With HSE06+D3, we obtain for tetragonal SrC2 (space group I4/mmm, No. 139) a conventional cell volume of 110.3 Å³ and a number of atoms in the cell of 6.
Calculations on Ga4ZnCuS8 (space group P1, No. 1) with PBEsol yield a conventional cell volume of 280.6 Å³ and a number of atoms in the cell of 14.
Calculations on Ba2BeAs2 (space group Cmc21) with r²SCAN yield a conventional cell volume (Z = 4) of 616.4 Å³.
Calculations on MoO3-II with r²SCAN+rVV10 yield a conventional cell volume of 98.80 Å³ and a number of atoms in the cell of 8.
Calculations on FeYC2 (space group Cc, No. 9) with r²SCAN yield a conventional cell volume of 191.6 Å³, a number of atoms in the cell of 16 and a volume per atom of 11.97 Å³.
With LAK, we obtain for W2Ag2CuAl3 (space group P4mm) a conventional cell volume (8 atoms) of 126.4 Å³ and a volume per atom of 15.80 Å³.
Calculations on AlSc2Y2N5 (space group C2/m, No. 12) with r²SCAN+SOC yield a conventional cell volume (20 atoms) of 242.9 Å³ and a volume per atom of 12.15 Å³.
With PBEsol, we obtain for PbZrCa2O6 (space group P4/mmm, No. 123) a conventional cell volume (Z = 1) of 142.3 Å³.
With MACE-MPA-0 (machine-learned potential), we obtain for BiFeO2S (space group P4mm) (remark: not the ground state) a conventional cell volume (5 atoms) of 83.93 Å³ and a volume per atom of 16.79 Å³.
With PET-MAD-S 1.6 (machine-learned potential), we obtain for MnP-type IrSi a conventional cell volume of 115.2 Å³ and a number of atoms in the cell of 8.
With r²SCAN, we obtain for GaZrSc2C (space group P4/mmm, No. 123) a conventional cell volume of 89.24 Å³, a number of atoms in the cell of 5 and a volume per atom of 17.85 Å³.
Calculations on Nb2YKO6 (space group I-42m, No. 121) with MACE-MPA-0 (machine-learned potential) yield a conventional cell volume (20 atoms) of 258.7 Å³.
Calculations on NiFe (space group R-3m, No. 166) with PBE yield a conventional cell volume (hexagonal axes, 6 atoms) of 68.41 Å³ and a volume per atom of 11.40 Å³.
Calculations on Ge6As2P6Se3 (space group P31m, No. 157) with r²SCAN+D4 yield a conventional cell volume (Z = 1) of 401.2 Å³ and a volume per atom of 23.60 Å³.
Calculations on WMo3Te5Se3 (space group Pm) with rev-vdW-DF2 yield a conventional cell volume of 285.4 Å³, a number of formula units Z of 1 and a volume per atom of 23.78 Å³.
Calculations on SnHf2GeO8 (space group Immm, No. 71) with MACE-MPA-0 (machine-learned potential) yield a conventional cell volume of 286.6 Å³, a number of formula units Z of 2 and a volume per atom of 11.94 Å³.
Calculations on Ge2Si3 (space group Cm, No. 8) with PET-MAD-S 1.6 (machine-learned potential) yield a conventional cell volume (20 atoms) of 422.6 Å³ and a volume per atom of 21.13 Å³.
Calculations on C16 NiZr2 with revPBE+D3 yield a conventional cell volume (12 atoms) of 209.3 Å³.
Calculations on Se8S (space group C2) with r²SCAN+rVV10 yield a conventional cell volume (18 atoms) of 480.4 Å³ and a volume per atom of 26.69 Å³.
With PBEsol, we obtain for D019 Co3Mo a conventional cell volume of 88.62 Å³ and a number of atoms in the cell of 8.
With r²SCAN, we obtain for Pt2NiCo (space group P-1, No. 2) a conventional cell volume (8 atoms) of 105.9 Å³ and a volume per atom of 13.23 Å³.
Calculations on CoMnFeS4 (space group Imma) with MACE-MPA-0 (machine-learned potential) (remark: not the ground state) yield a conventional cell volume (28 atoms) of 421.5 Å³ and a volume per atom of 15.05 Å³.
Calculations on NiNb7 (space group Im-3m, No. 229) with WC yield a conventional cell volume of 268.1 Å³ and a number of atoms in the cell of 16.
With r²SCAN, we obtain for LaNi5Ga3 (space group Cmcm) a conventional cell volume of 540.7 Å³, a number of atoms in the cell of 36 and a volume per atom of 15.02 Å³.
With PBE, we obtain for NiSi2 (space group Fm-3m, No. 225) a conventional cell volume of 161.3 Å³ and a number of formula units Z of 4.
Calculations on SnCsI3 (space group Pnma, No. 62) with rev-vdW-DF2 (remark: it relaxed far from the starting structure) yield a conventional cell volume (20 atoms) of 915.6 Å³.
With PBEsol, we obtain for Mg2SSe (space group R3m, No. 160) a conventional cell volume (hexagonal axes, 12 atoms) of 291.5 Å³.
Calculations on Cd6Yb (space group I23, No. 197) with PBEsol yield a conventional cell volume of 3664 Å³, a number of formula units Z of 24 and a volume per atom of 21.81 Å³.
Calculations on Al6Cu (space group C2/m, No. 12) with PBEsol yield a conventional cell volume of 215.4 Å³ and a number of atoms in the cell of 14.
With r²SCAN+U+rVV10, we obtain for MnK2I5 (space group I4mm, No. 107) a conventional cell volume (Z = 2) of 667.0 Å³.
Calculations on CuMgKSe2 (space group P2/c, No. 13) with r²SCAN yield a conventional cell volume (Z = 2) of 263.9 Å³ and a volume per atom of 26.39 Å³.
Calculations on Cu6LuO8 (space group Fm-3m, No. 225) with HSE06 yield a conventional cell volume (Z = 4) of 778.6 Å³ and a volume per atom of 12.98 Å³.